- Ag3TaTi2 (No. 123): SevenNet-l3i5 (machine-learned potential) unit cell volume (6 atoms) 105.6 Å³
- Ta5W2 (C2/m): vdW-DF-cx volume of the conventional unit cell 239.8 Å³, number of atoms in the cell 14
- ZrHf2S6 (No. 8): r2SCAN+D3(BJ)-ATM+SOC unit cell volume (Z = 2) 401.8 Å³
- Ti4V2Ga3 (C2/m): r²SCAN volume of the conventional unit cell (Z = 2) 279.4 Å³, volume per atom 15.52 Å³
- Mg9CuO10 (No. 12): r2SCAN+U volume of the conventional unit cell 372.4 Å³, number of formula units Z 2, volume per atom 9.310 Å³
- B2 PdAl (Pm-3m): EAM (force field) unit-cell volume (2 atoms) 32.17 Å³
- SrMg2SnH8 (P-3m1): PET-OMat-S (machine-learned potential) unit cell volume (Z = 1) 199.1 Å³
- InNaMg2Se4 (No. 8): PBEsol unit-cell volume (Z = 2) 443.3 Å³
- NbSe3 (No. 11): revTPSS volume of the unit cell 526.6 Å³, number of formula units Z 6
- Hf2CN (No. 59): PET-MAD-S 1.6 (machine-learned potential) volume of the conventional unit cell 96.77 Å³, number of atoms in the cell 8
- Al8Cu9La2 (No. 166): r²SCAN volume of the conventional unit cell (hexagonal axes, 57 atoms) 882.4 Å³, volume per atom 15.48 Å³
- ordered Ba0.25Sr1.75InO3Cl (No. 8): r2SCAN+rVV10 volume of the conventional unit cell (56 atoms) 976.1 Å³